Computed values

Crystal; Space group; Case; Method; Remark; Result; lab value
CaY3Se4; I4/mmm; -; DFT (r2SCAN); -; "reflectance (450 nm) 6 %; reflectance (550 nm) 35 %; reflectance (633 nm) 69 %; reflectance (650 nm) 72 %"; -
wurtzite-stannite Cu₂HgGeS₄; Pmn2₁, no. 31; at 8 GPa; DFT (r2SCAN); -; computed smallest direct gap 0.683 eV; Cu2HgGeS4 (high-temperature orthorhombic, Pmn21) at ambient pressure: band gap 1.6 eV
La₈Sn₅Te; I4̄, no. 82; -; DFT (r2SCAN); -; hydrostatic bulk modulus 49.5 GPa; -
Cu2AlBSe4; I-4; Al vacancy, in the growth that favours it most; r2SCAN with HSE06 band edges; further charges may be stable; formation energy with Fermi level at valence band top (charge -3) 4.28 eV; -